r2SCAN meta-GGA gives Sc2Mg [P-3m1, trigonal] a total magnetic moment per formula unit of 1.30 μB. GGA-PBE predicts that Gd3Ni2 [Pnma] has a net moment of 0.00 μB/formula unit. GGA-PBEsol gives Cr2As [P4/nmm, tetragonal] (remark: doubtful; other calculations of this phase find no net moment) a magnetic moment per formula unit of 0.65 μB. r2SCAN meta-GGA gives Mg6ScZr5N12 [P2/m] a magnetic moment per formula unit of 0.00 μB. WC predicts that CoCu2 [P-3m1] has a magnetic moment of 1.52 μB/formula unit. r2SCAN+rVV10 gives KRhSe2 [R-3m] a total spin moment per formula unit of 0.00 μB. GGA-PBEsol predicts that Ru2Ir2Co5Pt [C2/m, monoclinic] (remark: another spin order may be lower) has a magnetic moment of 6.60 μB/formula unit. r2SCAN meta-GGA gives Ti2NiPd5 [Cmcm, orthorhombic] a magnetic moment of 0.00 μB/formula unit. GGA-PBEsol predicts that Cu2TiSnO6 [R3] (remark: another spin order may be lower) has a magnetic moment per formula unit of 2.0 μB. r2SCAN meta-GGA gives Hf3Ni2Os3B2 [Cmmm, orthorhombic] a magnetic moment of 0.00 μB per formula unit. r2SCAN meta-GGA predicts that Fe4ZnAl5 [P4/m, tetragonal] (remark: the magnetic order is undecided) has a magnetic moment of 0.00 μB/formula unit. r2SCAN meta-GGA gives CaAg [Cmcm, orthorhombic] a net moment of 0.00 μB/formula unit.